Computed values

Task: estimate the HSE06 result for HgCoC4N4Se4 (space group No. 82) ((001) plane strained biaxially by +0.8%).
Answer: magnetic moment per atom 0.21 μB/atom

Q: What does r2SCAN+rVV10 give for Pb2TiO4 (space group No. 135)?
A: The magnetic moment per atom is 0.00 μB/atom.

Task: estimate the r2SCAN+U result for Bi3MoO7 (space group No. 5).
Answer: magnetic moment per atom 0.00 μB/atom

Q: What does LDA give for MnPb2 (space group No. 140)?
A: The magnetic moment per atom is 0.00 μB/atom.

Task: estimate the r²SCAN result for Y2MnPdC (space group No. 123).
Answer: magnetic moment per atom 0.00 μB/atom

Task: estimate the r2SCAN+rVV10 result for Na3BiPu2Te6 (space group No. 12).
Answer: magnetic moment per atom 0.00 μB/atom

Q: What does r²SCAN give for V2FeNi (space group No. 123)?
A: The magnetic moment per atom is 0.45 μB/atom.

Task: estimate the r2SCAN+U result for Zn4CoO5 (space group No. 156).
Answer: magnetic moment per atom 0.00 μB/atom

Q: What does r2SCAN+rVV10 give for cubic distrontium silicide?
A: The magnetic moment per atom is 0.00 μB/atom.

Q: What does r²SCAN give for SmPdSb2 (space group No. 129) (remark: 4f moments left out)?
A: The magnetic moment per atom is 0.00 μB/atom.

Q: What does r²SCAN give for Mn5S8 (space group No. 216)?
A: The magnetic moment per atom is 0.69 μB/atom.

Q: What does r²SCAN give for Ba3CaCuSi6O17 (space group Ama2)?
A: The magnetic moment per atom is 0.04 μB/atom.

Task: estimate the HSE06 result for rocksalt nickel(II) oxide (remark: doubtful).
Answer: magnetic moment per atom 1.00 μB/atom

Task: estimate the r2SCAN+rVV10 result for TlMg2AlTe4 (space group I-42m).
Answer: magnetic moment per atom 0.00 μB/atom

Q: What does HISS give for Ruddlesden-Popper Sr3Fe2O6 (space group I4/mmm) (+4.5% shear strain between [001] and [110]) (remark: not the ground state)?
A: The magnetic moment per atom is 0.91 μB/atom.

Q: What does r²SCAN give for Ta2Fe3Co (space group No. 194)?
A: The magnetic moment per atom is 1.04 μB/atom.

Q: What does r2SCAN+rVV10 give for Mg2SnMoSe6 (space group P-1)?
A: The magnetic moment per atom is 0.00 μB/atom.

Task: estimate the HSE06 result for LaV2O6 (space group No. 12) ((010) plane strained biaxially by +1.5%).
Answer: magnetic moment per atom 0.11 μB/atom

Task: estimate the r²SCAN result for Li4Pa3PuS8 (space group No. 166).
Answer: magnetic moment per atom 0.00 μB/atom

Task: estimate the rVV10 result for a sheet of CrGe2F6 (space group P-1) (2 layers).
Answer: magnetic moment per atom 0.44 μB/atom

Q: What does GGA-PBEsol give for LaYCo2Bi4 (space group No. 129) (2/2 superlattice)?
A: The magnetic moment per atom is 0.21 μB/atom.

Task: estimate the r²SCAN result for Co6Ir (space group No. 166).
Answer: magnetic moment per atom 1.78 μB/atom

Task: estimate the GGA-PBEsol result for Sc2Hf4Ta3 (space group P63/mcm).
Answer: magnetic moment per atom 0.00 μB/atom

Q: What does BLYP give for Ta2CrMn2Fe (space group No. 12)?
A: The magnetic moment per atom is 0.53 μB/atom.

Task: estimate the r2SCAN+rVV10 result for Si3O3(PO4)2 (space group No. 2).
Answer: magnetic moment per atom 0.00 μB/atom

Task: estimate the r²SCAN result for Pd2TeSe (space group No. 187).
Answer: magnetic moment per atom 0.00 μB/atom

Q: What does AM05 give for CoNi2Ge (space group No. 123)?
A: The magnetic moment per atom is 0.15 μB/atom.

Q: What does r²SCAN give for BaScOsO6 (space group P312)?
A: The magnetic moment per atom is 0.11 μB/atom.

Task: estimate the GGA-PBEsol result for TiTc2Sb (space group No. 225).
Answer: magnetic moment per atom 0.00 μB/atom

Task: estimate the LDA result for L12 VPd3 (+4.5% [001] uniaxial strain).
Answer: magnetic moment per atom 0.31 μB/atom

Task: estimate the r²SCAN result for Ti4C3N (space group R-3m).
Answer: magnetic moment per atom 0.00 μB/atom

Task: estimate the r²SCAN result for BaCu2O3 (space group No. 65).
Answer: magnetic moment per atom 0.00 μB/atom